DFT results

According to r²SCAN, NpCo₂Ge₂ (I4/mmm, No. 139) has a DOS at the Fermi level of 0.51 per eV per atom.
At the r2SCAN+SOC level, Ru2SbAs3 (Pm) (remark: The undoped crystal's own electrons and holes change the coefficient by 10 μV/K or more up to 10¹⁹ per cm³ at 600 K and up to 10²⁰ at 900 K, and the second set's often at heavier doping and lower temperature too. Those values hang on the gap, and on giving electrons and holes the same relaxation time. r2SCAN usually makes a gap too narrow. HSE06 gives these bands a gap of 0.64 eV) shows an undoped electrical conductivity over relaxation time at 300 K of 0.0071 ×10¹⁸ per Ω m s, an undoped electrical conductivity over relaxation time at 600 K of 0.48 ×10¹⁸ per Ω m s and an undoped electrical conductivity over relaxation time at 900 K of 2.6 ×10¹⁸ per Ω m s.
According to HSE06, LiTl₂AsF₆ (Fm-3m, No. 225) has a calculated Eg of 5.29 eV.
At the r2SCAN+rVV10 level, C₆O₃N₆ (P6₃/m, No. 176) shows an average partial charge on carbon by Bader partitioning of 0.76 e, an average partial charge on oxygen by Bader partitioning of -1.20 e and an average partial charge on nitrogen by Bader partitioning of -0.16 e.
According to r²SCAN, Cs₂RbGdF₆ (P2₁/c, No. 14) has a total magnetic moment per atom of 0.70 Bohr magnetons per atom.
At the r²SCAN level, Ca3CuGa3Ge2 (P-62m) shows a Re(ε) at 633 nm of 8.4 and an imaginary part of the dielectric function at 633 nm of 39.
At the PBEsol level, GeN₃Cl (P2₁/m, No. 11) shows a wavenumber of the lowest-lying optical phonon at the Brillouin zone centre (negative if imaginary) of 37.17 cm-1, a mean clamped-ion dielectric constant of 4.458 and a mean long-wavelength refractive index of 2.111.
According to PBEsol, CsAcTe₂ (P6₃/mmc, No. 194) has a G_VRH of 13.27 GPa, a VRH Young's modulus of 33.79 GPa, a second-order elastic constant C11 of 41.20 GPa, a second-order elastic constant C12 of 17.19 GPa and a second-order elastic constant C13 of 16.82 GPa.
According to HSE06, Rb₂MgSiS₄ (I-42m, No. 121) has a calculated direct band gap of 4.748 eV.
According to r2SCAN+rVV10, AgCdTeI(10-10) surface (P3m1, No. 156) (remark: perhaps lowered by a distortion) has a surface energy γ of 0.34 J/m².
At the r2SCAN+rVV10 level, La₂O₂(O₂) (C2/m, No. 12) shows a G of 54 GPa and a modulus of elasticity of 143 GPa.
According to r²SCAN, LaPdPtIn (P-3m1, No. 164) has a second-order elastic constant C11 of 157 GPa, a second-order elastic constant C12 of 90.7 GPa, a second-order elastic constant C13 of 65.1 GPa, a second-order elastic constant C33 of 119 GPa, a second-order elastic constant C44 of 32.0 GPa and a second-order elastic constant C14 of 2.3 GPa.